Computed values

Mn15IrO48Cl16 in No. 6; HSE06+D3; conventional cell volume: 1427 Å³; number of formula units Z: 1; volume per atom: 17.84 Å³
YTaB4 in No. 55; DFT (r2SCAN); conventional cell volume (Z = 4): 262.6 Å³